DFT results

| crystal | space group | method | remark | result |
|---|---|---|---|---|
| TiMo3C4 | P-3m1 | r²SCAN | - | total spin moment per formula unit 0.00 μB |
| CaPrAlO₄ | I4mm | r²SCAN | 4f moments left out | total magnetic moment per formula unit 0.00 μB |
| InBi | P4/mmm | r²SCAN | - | magnetic moment 0.00 μB/formula unit |
| Ni₃S₂ | R32 | PBEsol | - | net magnetisation 0.00 μB per formula unit |
| Lu₂Sc₂Ni₂C₅ | Pmm2 | r²SCAN | - | magnetic moment per formula unit 0.00 μB |
| CsYTe2 | P63/mmc | r²SCAN+rVV10 | - | magnetic moment 0.00 μB/formula unit |
| CaAl₂SiO₆ | P2₁/c | r²SCAN | - | M_tot per f.u. 0.00 μB |
| Li₂CdSiS₄ | Pmn2₁ | r²SCAN | - | total magnetic moment 0.00 μB per formula unit |